Simulation summary

Within r2SCAN+rVV10, C₁₀H₁₀N₅O₆V (space group P1̄) is found to have a shortest N–H distance of 1.03 Å, a shortest C–H distance of 1.08 Å, a shortest C–O distance of 1.22 Å, a shortest C–N distance of 1.32 Å and a shortest V–O distance of 1.62 Å.

wurtzite ZnS (space group P63mc) was studied in DFT-r2SCAN, where its energy relative to the P3m1 phase equals 1.77 meV per atom.

MnCuSbS₄ (space group Imma) (at 300 K) was studied in DFT-r2SCAN, where its 50% quantile of the κL-weighted phonon frequency distribution for a 100 nm grain size equals 51 1/cm and its 90% quantile of the κL-weighted phonon frequency distribution for a 100 nm grain size equals 128 1/cm.

Within r2SCAN + SOC, free holes in Ga₂Th (space group I4₁/amd) (remark: The undoped crystal's own electrons and holes change the coefficient by 10 μV/K or more up to 10²⁰ per cm³ at 300 K, up to 10²⁰ at 600 K and up to 10²¹ at 900 K, and the second set's often at heavier doping and lower temperature too. Those values hang on the overlap, and on giving electrons and holes the same relaxation time. r2SCAN can close a real gap. HSE06 gives these bands no gap) is found to have an absolute Seebeck coefficient S(T = 600 K) at doping level N = 1e+18 cm⁻³ of 6 μV/K, an absolute Seebeck coefficient S(T = 600 K) at doping level N = 1e+19 cm⁻³ of 9 μV/K, an absolute Seebeck coefficient S(T = 600 K) at doping level N = 1e+20 cm⁻³ of 34 μV/K and an absolute Seebeck coefficient S(T = 600 K) at doping level N = 1e+21 cm⁻³ of 63 μV/K.

Au₂PtBa₆ (space group P2₁/c) was studied in DFT-r2SCAN, where its intraband plasma frequency equals 1.53 eV, its root-mean-square Fermi velocity equals 2.30 ×10⁵ m/s, its ρλ equals 52.1 ×10⁻¹⁶ Ω m², its minimum plasma frequency equals 1.37 eV, its ħω_p (max) equals 1.64 eV and its resistivity × MFP along the best axis equals 46.6 ×10⁻¹⁶ Ω m².

Within r2SCAN+U, Sr₆YMnB₆O₁₈ (space group P1̄) is found to have a magnetic moment of 0.12 μ_B/atom.

Al₃YO₆ (space group C2/c) was studied in DFT-r2SCAN, where its average Y Bader charge equals 2.28 e, its average Al Bader charge equals 2.57 e and its average O Bader charge equals -1.66 e.

InZn₂RbCl₆ (space group C2/c) was studied in r2SCAN+rVV10, where its formation energy relative to the convex hull equals 33 meV per atom, its energy of cohesion equals 2.98 eV per atom and its density equals 3.22 g/cm^3.